First-principles data

Pnma SrH2(011) on a F-43m ZnTe(110) substrate
functional: r2SCAN+rVV10
work of interfacial separation: 0.85 J m⁻²
smallest cross-interface atomic separation: 1.64 Å
interface dipole: -0.93 eV

P6/mmm YCu5(10-10) on P63/mmc Ru(10-11)
functional: r2SCAN+rVV10
work of interfacial separation: 3.94 J m⁻²
smallest cross-interface atomic separation: 2.43 Å
ΔΦ (film relative to the substrate): -1.63 eV

Fm-3m BaF2(110) on Pm-3m Mg3NF3(100)
functional: r2SCAN+rVV10
work of interfacial separation: 1.16 J m⁻²
smallest cross-interface atomic separation: 1.99 Å
interface dipole: -1.01 eV

Fm-3m MnSe(100) on a Fm-3m MgSe(100) substrate
functional: r2SCAN+rVV10
work of interfacial separation: 1.08 J m⁻²
smallest cross-interface atomic separation: 2.71 Å
interface dipole: 0.338 eV

F-43m GaAs(110) on Pnma MoO3(100)
functional: r2SCAN+rVV10
work of interfacial separation: 0.440 J m⁻²
smallest cross-interface atomic separation: 1.99 Å
interface dipole: -1.45 eV

P63mc GaN(11-20) on P-4m2 Si3Ge(112) [diamond structure (110)]
functional: r2SCAN+rVV10
work of interfacial separation: 2.41 J m⁻²
smallest cross-interface atomic separation: 1.78 Å
interface dipole: -0.494 eV

F-43m ZnTe(110) on a R-3 ZnTiO3(10-14) substrate
functional: r2SCAN+rVV10
work of interfacial separation: 0.51 J m⁻²
smallest cross-interface atomic separation: 1.99 Å
interface dipole: -0.05 eV

Fm-3m TiC(100) on a Fm-3m TaN(100) substrate
functional: r2SCAN+rVV10
work of interfacial separation: 4.50 J m⁻²
smallest cross-interface atomic separation: 2.16 Å
ΔΦ (film relative to the substrate): 1.42 eV

Im-3m Nb(110) on a Cmce KO(111) substrate, coincidence cell 3
functional: r2SCAN+rVV10
remark: this method failed a lab check: work of separation
work of interfacial separation: 0.415 J m⁻²

P63/mmc Ho(0001) on a Pm-3n Mo3Ga(111) substrate
functional: r2SCAN+rVV10
work of interfacial separation: 3.81 J m⁻²
smallest cross-interface atomic separation: 2.92 Å
ΔΦ (film relative to the substrate): -0.59 eV

P-3m1 SrZn2As2(0001) on a F-43m GaAs(111)A substrate, coincidence cell 3
functional: r2SCAN+rVV10
work of interfacial separation: 0.950 J m⁻²
smallest cross-interface atomic separation: 2.55 Å
interface dipole: 0.161 eV

Pmmn Cu3Al(021) on a Fm-3m Ir(110) substrate
functional: r2SCAN+rVV10
work of interfacial separation: 4.49 J m⁻²
smallest cross-interface atomic separation: 2.42 Å
ΔΦ (film relative to the substrate): -0.37 eV

P63/mmc V2AlC(10-10) on a Fm-3m SrS(100) substrate
functional: r2SCAN+rVV10
remark: this method failed a lab check: work of separation
work of interfacial separation: 0.60 J m⁻²

P6/mmm ThNi2(10-10) on an Ibam SiS2(010) substrate
functional: r2SCAN+rVV10
remark: this method failed a lab check: work of separation
work of interfacial separation: 2.49 J m⁻²

P6322 Ni3N(0001) on a F-43m AlSb(111)B substrate, coincidence cell 2
functional: r2SCAN+rVV10
remark: this method failed a lab check: work of separation
work of interfacial separation: 2.97 J m⁻²

Pm-3m Sr3BiN(110) on a Cmcm CaPtO3(110) substrate
functional: r2SCAN+rVV10
work of interfacial separation: 2.31 J m⁻²
smallest cross-interface atomic separation: 2.26 Å
interface dipole: -3.91 eV

Fm-3m Yb(100) on a Fm-3m ZrC(100) substrate
functional: r2SCAN+rVV10
work of interfacial separation: 1.86 J m⁻²
smallest cross-interface atomic separation: 2.47 Å
ΔΦ (film relative to the substrate): -1.24 eV

I4/mmm In(110) on Cmcm InI(111), fit 3
functional: r2SCAN+rVV10
remark: this method failed a lab check: work of separation
work of interfacial separation: 0.435 J m⁻²

C2/c Bi2Se3O10(100) on an I-42d CaGeN2(110) substrate
functional: r2SCAN+rVV10
work of interfacial separation: 1.28 J m⁻²
smallest cross-interface atomic separation: 1.80 Å
interface dipole: 2.27 eV

Pt(111) on CeO2(110) (fluorite structure)
functional: r2SCAN+rVV10
remark: this method failed a lab check: a work of adhesion's change between two substrates
work of separation (WoS): 1.27 J m⁻²
Wad (capped at 2γ_metal): 1.27 J m⁻²
equilibrium contact angle: 113 degrees

Fm-3m Au(110) on a P21 Te2O5(100) substrate, coincidence cell 4
functional: r2SCAN+rVV10
remark: this method failed a lab check: work of separation
work of interfacial separation: 1.24 J m⁻²

Fm-3m Ag(111) on a R-3 ZnTiO3(0001) substrate
functional: r2SCAN+rVV10
remark: this method failed a lab check: work of separation
work of interfacial separation: 1.10 J m⁻²

I-4 ZnIn2Se4(100) on a P-4m2 AlInP2(100) [zincblende (110)] substrate
functional: r2SCAN+rVV10
work of interfacial separation: 0.705 J m⁻²
smallest cross-interface atomic separation: 2.37 Å
interface dipole: 0.595 eV

Pnma MoO3(100) on Cmcm Al2TiO5(010)
functional: r2SCAN+rVV10
work of interfacial separation: 0.25 J m⁻²
smallest cross-interface atomic separation: 2.65 Å
interface dipole: 0.01 eV

Fd-3m Si(110) on an I41/a BaAu2O4(112) substrate
functional: r2SCAN+rVV10
work of interfacial separation: 4.33 J m⁻²
smallest cross-interface atomic separation: 1.60 Å
interface dipole: -0.644 eV

Pnma Cr3C(010) on Im-3m Mo(110)
functional: r2SCAN+rVV10
work of interfacial separation: 6.13 J m⁻²
smallest cross-interface atomic separation: 2.42 Å
ΔΦ (film relative to the substrate): -0.393 eV

R-3m RbLaS2(10-11) on an I4/mmm Bi2O2Se(103) substrate
functional: r2SCAN+rVV10
work of interfacial separation: 0.88 J m⁻²
smallest cross-interface atomic separation: 2.34 Å
interface dipole: -1.11 eV

I4/mmm Rb2HgO2(001) on a P21/c Ca3WO6(001) substrate
functional: r2SCAN+rVV10
work of interfacial separation: 0.97 J m⁻²
smallest cross-interface atomic separation: 2.33 Å
interface dipole: -3.95 eV

Fm-3m Pt(111) on a P42/mnm IrO2(110) substrate, coincidence cell 3
functional: r2SCAN+rVV10
work of interfacial separation: 2.21 J m⁻²
smallest cross-interface atomic separation: 2.02 Å
ΔΦ (film relative to the substrate): -0.198 eV

Pm-3m MgAu(111) on Cmcm La3TaO7(110)
functional: r2SCAN+rVV10
remark: this method failed a lab check: work of separation
work of interfacial separation: 1.40 J m⁻²

Cmcm Nb2B3(010) on an I41md NbAs(101) substrate
functional: r2SCAN+rVV10
work of interfacial separation: 3.50 J m⁻²
smallest cross-interface atomic separation: 2.47 Å
ΔΦ (film relative to the substrate): -0.38 eV

F-43m ZnSe(110) on a Pmc21 AlGaN2(100) [wurtzite (11-20)] substrate
functional: r2SCAN+rVV10
work of interfacial separation: 0.780 J m⁻²
smallest cross-interface atomic separation: 2.02 Å
interface dipole: 0.131 eV